ZrNbIr6 (P4/mmm) was studied in DFT-r2SCAN, where its Zr 4d electron count per atom (filled states) equals 3.1, its barycentre of the filled part of the Zr 4d band referenced to the Fermi energy equals -3.37 eV, its Nb 4d electron count per atom (filled states) equals 4.1, its barycentre of the filled part of the Nb 4d band referenced to the Fermi energy equals -3.56 eV, its Ir 5d electron count per atom (filled states) equals 7.9 and its barycentre of the filled part of the Ir 5d band referenced to the Fermi energy equals -3.28 eV.

La4N2Te2S (C2/m) (at 300 K) was studied in r2SCAN+rVV10, where its median heat-carrier speed in the least thermally conductive direction equals 1.4 km s⁻¹ and its median lifetime of phonons carrying heat along the worst-conducting direction equals 14 ps.